Computed values

Calculations on Bi2Zn13SnO8F24 (P2/m) with r²SCAN+rVV10 yield a cell volume per atom of 12 Å³ per atom.
With r2SCAN, we obtain for tetragonal SrSiP2 (I-42d, tetragonal) (remark: signs depend on the cell's orientation) a r63 Pockels coefficient of -3.03 pm/V and a r41 Pockels coefficient of -1.91 pm/V.